DFT results

Crystal; Symmetry; Method; Result
RbBaYCl6; P-31c; r²SCAN+rVV10 shifted to the HSE06 gap; "n_∞ 1.62; optical dielectric constant 2.63; refractive index at 589 nm 1.64; long-wavelength Δn 0.027; birefringence Δn at 589 nm 0.029; Abbe number 44"
ScNi2Ir; P4/mmm; DFT-r2SCAN; average volume per atom 13.4 Å³/atom
V4InGeC2; P-6m2; DFT-r2SCAN; "real dielectric function ε_1(633 nm) 7.1; imaginary part of the dielectric function at 633 nm 24"
Cs2SrFeBr6; C2/m; DFT-HSE06; calculated VBM–CBM gap 3.85 eV